Simulation summary

At the optB88-vdW level, hexagonal Ti4GaC2As (P-6m2, No. 187) shows a unit cell volume (8 atoms) of 108.7 Å³.